Mg2HfO4 in P4122, ion: Cu, by: interstitial, directions: 1 by HSE06 (on a learned potential's structures, which DFT didn't relax again where its forces were small, with any size correction from that potential's own relaxations, and in HSE06's lattice) (remark: here with no correction for the supercell's size) → HSE06 diffusion barrier for interstitial copper along the most favourable path 0.508 eV